According to r²SCAN+rVV10, CuAlBr4 (P-42c) has an elastic constant (C11) of 25.4 GPa, an elastic constant (C12) of 9.4 GPa, an elastic constant (C13) of 17.2 GPa, an elastic constant (C33) of 31.8 GPa, an elastic constant (C44) of 16.0 GPa and an elastic constant (C66) of 8.8 GPa.